First-principles data

compound	space group	system	functional	remark	result	experiment
CaLaO12Sc2Ta4	Pmmm	-	r²SCANh	-	formation enthalpy -3.26 eV per atom	-
V2AlC MAX phase	P63/mmc	+1.5% uniaxial strain along [1-100]	r²SCAN	without LO-TO splitting	highest optical phonon frequency at Γ 702 cm⁻¹	-
amorphous HfO2	-	interstitial Cu	HSE	this method failed its lab check; a learned potential made the glass	SD of the (+3/+2) level above EV over sites 0.32 eV; SD of the (+2/+1) level above EV over sites 0.31 eV; SD of the (+1/0) level above EV over sites 0.32 eV; SD of the (0/-1) level above EV over sites 0.13 eV; SD of the (+1/-1) level above EV over sites 0.16 eV	-
Cu7Rh3	C2/m	-	r²SCAN	-	free-carrier plasma frequency 3.75 eV; √⟨v_F²⟩ 2.59 ×10⁵ m/s; interconnect figure of merit ρλ 10.5 ×10⁻¹⁶ Ω m²; smallest principal plasma frequency 3.02 eV; highest plasma frequency ωp in any direction 4.09 eV; best-axis ρλ 8.87 ×10⁻¹⁶ Ω m²	-
MgAl8	I4/mmm	-	r²SCAN	-	aluminum 3p density of states at the Fermi energy per eV per aluminum atom 0.24	-
HfAs2O7	C2/c	-	r²SCAN	-	average volume per atom 19.1 A^3/atom	-
AlTa4W5	P4/mmm	-	PET-OMat-S (machine-learned potential)	-	bulk modulus K 227 GPa	-
FeO7P2Sr	P21/c	-	HSE	-	theoretical minimum vertical gap between the valence and conduction bands 4.24 eV	-
Mo3S2SeTe3	Cm	In replacing Mo (next to 1 S, 2 Se and 3 Te), substituted fraction x = 1/15	HSE	doubtful: it includes the strain energy of another functional's geometry	substitutional energy 3.89 eV	-
B4 MgSe	-	-1.5% [1-100] uniaxial strain	GGA-PBEsol	-	minimum optical phonon frequency ω_min at the Γ point (imaginary modes negative) 52.30 cm⁻¹; mean clamped-ion dielectric constant 4.727; polarization-averaged long-wavelength refractive index 2.174	unstrained MgSe (rock salt, Fm-3m): refractive index 2.44 (at 589 nm); unstrained MgSe (rock-salt, Fm-3m): electronic permittivity 5.95
Be3Se4Zn	P-43m	-	an independent-particle absorption spectrum (r²SCAN+rVV10, shifted to HSE06's gap)	0.49 eV above the gap	threshold energy hν for an absorption coefficient of 1 per micron 4.03 eV	-
Al3MoN6W2	P3m1	-	r²SCAN	-	lattice parameter along the a axis 3.013 Å; lattice parameter c 17.00 Å	-
C20H13I	R-3	-	r²SCAN+rVV10	-	carbon 2p occupation number per atom 3.1; hydrogen 1s occupation number per atom 0.7; band center ε_1s − E_VBM of occupied H states -5.61 eV; iodine 5p occupation number per atom 5.0; band center ε_5p − E_VBM of occupied I states -1.39 eV	-
B2Na2O6Sn	R-3	-	r²SCAN	-	tin 5s occupation number per atom 0.6; band center ε_5s − E_VBM of occupied Sn states -7.18 eV; tin 5p occupation number per atom 1.0; band center ε_5p − E_VBM of occupied Sn states -4.68 eV; boron 2p occupation number per atom 1.0; band center ε_2p − E_VBM of occupied B states -4.16 eV	-
FeScGaIrO6	P3m1	-	r²SCAN	-	total magnetic moment per atom 0.00 μ_B/atom	-
AgInMgSe3(112) surface	Cm	-	r²SCAN+rVV10	-	surface energy per unit area 0.53 J/m²	-
thortveitite-type As2Cd2O7	-	-	HSE	-	theoretical band-gap energy 3.69 eV	-
La2S6ScY	P21/c	electrons	r²SCAN + SOC	-	(S²σ/τ)_max at T = 300 K 11 ×10¹⁰ W/(m K² s); (S²σ/τ)_max at T = 600 K 20 ×10¹⁰ W/(m K² s); (S²σ/τ)_max at T = 900 K 25 ×10¹⁰ W/(m K² s)	-
Bi2RuZr4	I4/mcm	-	r²SCAN	-	EFG tensor eigenvalue Vzz for Zr 4.84 ×10²¹ V/m²; η of the EFG at Zr 0.08; magnitude of CQ(Zr) 20.6 MHz; max. NQR freq. (Zr) 6.18 MHz; EFG tensor eigenvalue Vzz for Ru -2.50 ×10²¹ V/m²; η of the EFG at Ru 0.00	-
Ba2CaRuSe6	I4/m	+2.4% (001) biaxial strain	DFT-LDA	-	density of states within about 0.2 eV of the Fermi energy 0.802 states/eV per atom; near-EF spin polarization -29.77 %; highest spin magnetic moment among all atomic sites 0.627 μB	-
LaMoN3	R3c	holes	r²SCAN + SOC	The undoped crystal's own electrons and holes change the coefficient by 10 μV/K or more up to 10¹⁸ per cm³ at 900 K, and the second set's often at heavier doping and lower temperature too. Those values hang on the gap, and on giving electrons and holes the same relaxation time. r2SCAN usually makes a gap too narrow. HSE06 gives these bands a gap of 1.91 eV	S at carrier concentration 1e+18 cm⁻³ and T = 600 K 727 μV/K; S at carrier concentration 1e+19 cm⁻³ and T = 600 K 529 μV/K; S at carrier concentration 1e+20 cm⁻³ and T = 600 K 333 μV/K; S at carrier concentration 1e+21 cm⁻³ and T = 600 K 158 μV/K	-
CuHPY	P4/nmm	-	r²SCAN	-	average volume per atom 13.8 A^3/atom	-
S2Tb	P21/c	-	r²SCAN	-	B/G 1.78; speed of sound (longitudinal) 5.01 km/s; transverse elastic wave velocity vt 2.84 km/s; Debye velocity 3.15 km/s; Debye temperature (ΘD) 344 K; minimum lattice thermal conductivity 0.80 W/(m K)	-
GaMg2Ni3	R-3m	-	r²SCAN	-	400–700 nm absorption cross section per volume of a sphere in water in the small-particle limit 22 μm²/μm³; 700–1350 nm absorption cross section per volume of a sphere in water in the small-particle limit 3.8 μm²/μm³	-